DFT results

* Li2Pt3Ge (space group P4332): r²SCAN current spin polarisation (positive for majority spin) 0.00 %, smallest principal plasma frequency 3.72 eV, largest principal value of the plasma frequency tensor 3.72 eV, product of bulk resistivity and electron mean free path 18.8 10⁻¹⁶ Ω m², ρλ along the best axis 18.8 10⁻¹⁶ Ω m², resistivity × electron MFP, worst axis 18.8 10⁻¹⁶ Ω m²